Simulation summary

Crystal  Symmetry  Case  Method  Remark  Heat of solution from its element [eV]
orthorhombic V3GeC  Cmcm  single aluminum impurity atom  r2SCAN  it replaces Ge; with a chemical potential of -0.7 eV for the replaced atom  -0.20